La2Rh5Zn2Bi (space group P4/mbm) by r²SCAN => real part of the dielectric constant at a wavelength of 633 nm 5.3, ε″(633 nm) 21